Calculated properties

Within DFT-LDA, 1T-TaS2 (P-3m1, #164) is found to have a volume of the conventional unit cell (3 atoms) of 53.20 Å³ and a volume per atom of 17.73 Å³.